First-principles data

* ordered HfTe₀.₇₅Se₀.₂₅ (C2): HSE unit cell volume 357.0 Å³, number of atoms in the cell 16, volume per atom 22.31 Å³
* Ca₂TiNbO₆ (P2₁/c): r²SCAN+rVV10 volume of the unit cell 232.2 Å³, number of atoms in the cell 20
* SOCl₂·H₂O (P2₁): r²SCAN+D4 unit cell volume 244.7 Å³, number of formula units Z 2
* RbKSnSe₃ (P1̄): r²SCAN+rVV10 unit cell volume (Z = 2) 409.0 Å³
* HfZrSiP (P6̄m2): GGA-PBEsol volume of the unit cell (8 atoms) 147.6 Å³
* MoCu (Pmma): r²SCAN conventional cell volume (Z = 2) 54.41 Å³, volume per atom 13.60 Å³
* Ga2NP (R3m): PET-OMAD-S (machine-learned potential) volume of the unit cell (hexagonal axes) 185.8 Å³, number of atoms in the cell 12
* NaAuTe (P6₃/mmc): HSEsol volume of the unit cell (6 atoms) 155.2 Å³